First-principles data

## InPt3Sb2 [Cmcm, orthorhombic]
DFT (r2SCAN) results
lightness (L*): 82
colour parameter a*: -2
CIELAB b* (+ yellow, − blue): 4
C*ab: 5